Computed values

Crystal & Space group & Functional & States at Fermi level with spin-orbit coupling [per eV per atom] \\
\hline
Sr₆Au₂P & Pnnm, No. 58 & r²SCAN & 0.67 \\